First-principles data

Au-In-Sn compound AuIn6Sn2 in No. 189 by r²SCAN → unit cell volume (9 atoms) 232.6 Å³, volume per atom 25.84 Å³
CsBi2O5F in No. 109 by r²SCAN → unit cell volume 646.6 Å³, number of formula units Z 4
TiNbSe4 (titanium niobium selenide) in No. 65 by PBE → cell volume 283.1 Å³, number of atoms in the cell 12, volume per atom 23.59 Å³
α-Ge by PBE+D3(BJ) → cell volume (8 atoms) 187.3 Å³, volume per atom 23.42 Å³